When monoclinic Sn$_2$PbGeTe$_4$ in Cm (temperature: 600, bands: hse06, doping: 19) is calculated with Boltzmann transport at a constant relaxation time (r2SCAN's bands fitted to HSE06's, with spin-orbit coupling), the Seebeck coefficient with 10¹⁹ electrons per cm³ at 600 K from the bands alone is -294 μV/K, the conductivity mass with 10¹⁹ electrons per cm³ at 600 K is 0.18 mₑ, the complexity factor with 10¹⁹ electrons per cm³ at 600 K is 4.7, the peak power factor with electrons at 600 K for 10 fs is 28.0 μW/(cm K²), the peak power factor with electrons at 600 K for 10 fs along the best axis is 30.2 μW/(cm K²) and the ratio of the best axis's peak power factor with electrons at 600 K to the worst axis's at that doping is 1.1.